We ran DFT (r2SCAN) on Rb2U3TcO12 in R-3m and found that its average partial charge on rubidium by Bader partitioning is 0.93 e, its average partial charge on uranium by Bader partitioning is 3.02 e, its average partial charge on technetium by Bader partitioning is 2.26 e and its average partial charge on oxygen by Bader partitioning is -1.10 e.
When C6H14ClGdN10O7 in P-1 is calculated with r2SCAN+rVV10, the energy above the ground-state hull is 186 meV atom⁻¹, the cohesive energy E_c is 4.57 eV/atom and the ρ_calc is 2.31 g/cm³.
We ran DFT (r2SCAN) on an isolated Pt impurity in ZrCu2Zn in Fm-3m (remark: it replaces Cu) and found that its solution energy referenced to the solute chemical potential at saturation is 0.59 eV and its ΔV is 5.0 Å³ per solute atom.
We ran r2SCAN+rVV10 with HSE06 band edges on In_Ga in InGa2As3 in Cc (Wyckoff position 4a at (0.5, 0.25, -0.0), chemical potentials most favourable to the defect) and found that its E_f(q = 0, E_F = E_VBM) is 0.08 eV.